Computed values

Zr3V2Zn in P4/mmm | DFT (LDA) (remark: not the ground state; doubtful) | conventional cell volume (6 atoms) 102.2 Å³
Ga2PSb in R3m | HISS+SOC | conventional cell volume (hexagonal axes) 575.6 Å³ | number of formula units Z 6
3R-WSe2 | rVV10 | conventional cell volume (hexagonal axes) 192.4 Å³ | number of formula units Z 3
ordered YHf0.5Zr0.5Zn6 in P-6m2 | DFT (PBEsol) | conventional cell volume 264.7 Å³ | number of atoms in the cell 16 | volume per atom 16.54 Å³